Computed values

We ran r2SCAN on H|Ge1Si1|Br at −2.5% strain with 20×10¹² holes per cm² and found that its band gap change due to the Stark effect is 37 meV.
We ran VASP (PBE, rigid bands) on the F/Si3/H slab under 1% compressive strain with a sheet hole density of 1.5×10¹³ cm⁻² and found that its band gap change due to the Stark effect is 31 meV and its capacitance equivalent thickness is 1.86 nm.